Computed values

r2SCAN with HSE06 band edges run on 6H-perovskite MgBa3Sb2O9, vacant oxygen site, Wyckoff position 6h (0.52, 0.04, 0.25) finished: emission linewidth at 300 K for hole capture by the +1 charge state = 0.72 eV